DFT results

When Al6As2PSb3 (Cm) is calculated with optB88-vdW, the unit cell volume (24 atoms) is 630.9 Å³. When In$_5$BiSe$_4$ (#71) is calculated with PET-OMat-S (machine-learned potential), the unit cell volume is 547.5 Å³ and the number of formula units Z is 2. When Cd$_3$Sn$_2$TeI$_4$Br$_4$ (#164) is calculated with r2SCAN+rVV10, the unit cell volume is 466.9 Å³ and the number of formula units Z is 1. When Y$_2$In (#194) is calculated with r2SCAN+rVV10, the unit cell volume is 168.3 Å³ and the number of atoms in the cell is 6. We ran GFN1-xTB (tight binding) on 2H-WSe2 (P63/mmc) and found that its unit cell volume (Z = 2) is 113.1 Å³ and its volume per atom is 18.85 Å³. When ScHf3Si4 (Pm) is calculated with r2SCAN+rVV10, the unit cell volume is 136.1 Å³ and the number of formula units Z is 1. We ran MACE-MPA-0+D3(BJ) (machine-learned potential) on InGaB$_2$As$_4$ (#8) and found that its unit cell volume (16 atoms) is 301.9 Å³ and its volume per atom is 18.87 Å³. When W4MoN5 (P-6m2) is calculated with LAK, the unit cell volume (10 atoms) is 103.6 Å³. We ran r2SCAN+D3(BJ) on SnZnSe$_2$ (#160) and found that its unit cell volume (hexagonal axes) is 325.9 Å³ and its number of formula units Z is 3. When Li2Ga2SSe3 (P3m1) is calculated with optB88-vdW, the unit cell volume is 168.7 Å³, the number of formula units Z is 1 and the volume per atom is 21.08 Å³. When AlHfZn (#107) is calculated with r2SCAN, the unit cell volume (6 atoms) is 101.5 Å³ and the volume per atom is 16.91 Å³. When indium(III) nitride is calculated with r2SCAN, the unit cell volume is 62.55 Å³ and the number of formula units Z is 2.